- N5NbTi4 in #12: GFN1-xTB (tight binding) unit cell volume 171.1 Å³, number of formula units Z 2
- CuGa2Te4 in #111: PBEsol volume of the conventional unit cell 198.4 Å³, number of formula units Z 1
- Al3Te5Tl in #4: r2SCAN cell volume 623.5 Å³, number of atoms in the cell 18
- Bi6TeO12 in R-3: SevenNet-l3i5 (machine-learned potential) unit cell volume (hexagonal axes) 899.5 Å³, number of atoms in the cell 57, volume per atom 15.78 Å³
- platinous nitrate in #14: r2SCAN+rVV10 unit cell volume 214.2 Å³, number of formula units Z 2
- Se4TiZr in #10: PBE+D3(BJ) unit cell volume 134.2 Å³, number of formula units Z 1
- TeMoO6 in P4/mmm: PET-OMAD-S (machine-learned potential) cell volume V (Z = 1) 114.3 Å³
- Au2BiSr2 in #71: r2SCAN unit cell volume (10 atoms) 286.3 Å³